First-principles data

| compound | space group | case | method | result | experiment |
|---|---|---|---|---|---|
| Y₂V₂Si₂C | C2/m | - | r²SCAN | V–C nearest-neighbor distance 1.96 Å; V–Si nearest-neighbor distance 2.49 Å; Y–C nearest-neighbor distance 2.57 Å | - |
| wurtzite LiBr | P63mc | at 1.5 GPa | GGA-PBEsol | lowest zone-center optical phonon frequency (negative if imaginary) 37.45 1/cm; direction-averaged optical dielectric constant 2.933; static refractive index n(0) averaged over directions 1.713; double refraction (n_e − n_o) 0.015 | LiBr (NaCl structure, Fm-3m) at ambient pressure: electronic permittivity 3.16 (290 K); LiBr (cubic, Fm-3m) at ambient pressure: refractive index 1.784 (at 589 nm) |
| LaPdSb2 | P4/nmm | - | r²SCAN | plasma frequency ω_p 3.7 eV; Fermi velocity v_F (rms) 0.43 ×10⁶ m/s; electronic density of states N(E_F) for both spin directions 0.74 per eV per atom; electron-phonon coupling parameter λ_ep 1.58; transport e-ph coupling strength (λ_tr) 1.35; λ_tr-weighted median phonon energy 5.4 meV | - |
| CaRhIrGa2 | I-4m2 | - | r²SCAN | calculated bandgap energy 0.00 eV | - |
| Na₄MoO₅ | P1̄ | - | r²SCAN | shear modulus G 38.0 GPa; Young modulus 92.5 GPa; transverse contraction ratio 0.22; volumetric mass density 3.58 g/cm³; incompressibility K 54.1 GPa; universal anisotropy factor A_U 0.32 | - |
| HgTl2Te | R-3m | - | r2SCAN+rVV10 | energy offset between the first and second valence bands 1.48 eV | - |
| orthorhombic BaZnOS(001) on an ε-GaSe(0001) substrate | - | - | r2SCAN+rVV10 with HSE06 band edges | E_v(BaZnOS) - E_v(GaSe) 0.601 eV; E_c(BaZnOS) - E_c(GaSe) 2.20 eV | - |
| Ga₃B₃As₄Bi₂ | P3m1 | - | r²SCAN | mean atomic volume 20.6 Å³/atom | - |